DFT results

Calculations on a fluorine atom occupying an oxygen lattice site (F_O) in double perovskite La2MgPtO6 (4e position (0.34, 0.21, 0.04), grown under conditions most conducive to this defect) with r²SCAN with HSE06 band edges yield a formation energy (EF = Eg/2) of 1.66 eV.
With r²SCAN with HSE06 band edges, we obtain for interstitial Li in SiO2 (I-42d) (in the growth that favours it most) (remark: further charges may be stable) a formation energy (EF = Eg/2) of -0.09 eV.